First-principles data

Task: estimate the r²SCAN+rVV10 result for CsTlBi2S4 (#166).
Answer: volume of the conventional unit cell (hexagonal axes, Z = 3) 681.6 Å³

Q: What does HSEsol give for NaAlS2 (I-42d)?
A: The unit cell volume is 354.9 Å³ and the number of formula units Z is 4.

Q: What does DFT (r2SCAN) give for LiPd2GaO6 (#5)?
A: The cell volume V (20 atoms) is 228.8 Å³.

Task: estimate the SCAN result for half-Heusler TiNiSn (F-43m).
Answer: unit-cell volume 202.7 Å³ and number of atoms in the cell 12

Q: What does DFT (r2SCAN) give for AgTe3 (#229)?
A: The unit cell volume (Z = 2) is 228.4 Å³.

Task: estimate the DFT (PBEsol) result for SrCaMn2O6 (#123) (remark: not the ground state).
Answer: unit cell volume 106.0 Å³ and number of formula units Z 1

Task: estimate the MACE-MPA-0 (machine-learned potential) result for Ru2CuNi (P4mm).
Answer: volume of the unit cell (Z = 1) 51.28 Å³

Task: estimate the DFT (r2SCAN) result for Ba3Al3Ge2SbO14 (#150).
Answer: volume of the unit cell (Z = 1) 326.4 Å³

Q: What does DFT (r2SCAN) give for TlPd2Te3 (#164)?
A: The unit cell volume (12 atoms) is 329.0 Å³ and the volume per atom is 27.42 Å³.

Q: What does PET-OMAD-S+D3(BJ) (machine-learned potential) give for Ga8Te5S3 (#6)?
A: The unit cell volume is 403.4 Å³ and the number of formula units Z is 1.

Task: estimate the DFT (r2SCAN) result for Ba2ZnWO6 (Fm-3m).
Answer: unit cell volume (Z = 4) 538.9 Å³

Q: What does SevenNet-l3i5 (machine-learned potential) give for PdAu2F5 (#12) (remark: doubtful: it relaxed to a cell whose proportions differ from the given one's by over 8%)?
A: The unit-cell volume (Z = 2) is 297.9 Å³.

Q: What does hybrid DFT (HSE06) give for RuPt (Pm-3m)?
A: The volume of the unit cell (2 atoms) is 29.02 Å³.

Q: What does r²SCAN+D3(BJ) give for ZrTiPtS6 (#156)?
A: The unit cell volume (Z = 1) is 181.9 Å³ and the volume per atom is 20.21 Å³.

Task: estimate the HSE06+D3 result for Ag2ZnGeTe4 (#82).
Answer: unit cell volume (Z = 2) 465.1 Å³

Task: estimate the DFT (PBEsol) result for RhTe (#216).
Answer: volume of the unit cell (8 atoms) 198.0 Å³